{"formula": "ScPb2AsS6", "sg": "Fm-3m", "xc": "PBEsol", "unit cell volume [Å³]": 877.4, "number of formula units Z": 4}